1. Sc in Ag at 550 K: r²SCAN free energy of grain boundary segregation -0.098 eV, solute segregation energy at the strongest trapping site -0.180 eV, ΔV per solute atom 3.355 Å³
2. Ir in the Pd matrix (T = 400 K): r²SCAN free energy of grain boundary segregation -0.136 eV, solute segregation energy at the strongest trapping site -0.328 eV, ΔV per solute atom -1.219 Å³
3. Mn in the Ni matrix (T = 600 K): r²SCAN free energy of grain boundary segregation -0.209 eV, solute segregation energy at the strongest trapping site -0.283 eV, ΔV per solute atom 2.66 Å³